r²SCAN predicts that PrMoO4 in C2/c has a volume of the unit cell of 323.3 Å³ and a number of atoms in the cell of 24.
HSE06 predicts that Zn2GaAl in C2/m has a volume of the unit cell of 129.4 Å³, a number of formula units Z of 2 and a volume per atom of 16.18 Å³.
PBEsol gives orthorhombic GeZrF₆ in Cmme a volume of the unit cell (32 atoms) of 428.8 Å³ and a volume per atom of 13.40 Å³.
rev-vdW-DF2 gives monoclinic SnMoTe₄ in Cm a volume of the unit cell of 343.0 Å³ and a number of formula units Z of 2.
TM gives cubic BaMgAgBi in F4̄3m a volume of the unit cell of 458.6 Å³ and a number of atoms in the cell of 16.
r²SCAN predicts that V3FeRu in C2/m has a volume of the unit cell (Z = 4) of 258.6 Å³.
vdW-DF3-opt1 gives Sn2S2SeTe in P3m1 a volume of the unit cell of 152.9 Å³ and a number of formula units Z of 1.
PBEsol predicts that In2GaAs3 in Imm2 has a volume of the unit cell of 314.8 Å³ and a number of atoms in the cell of 12.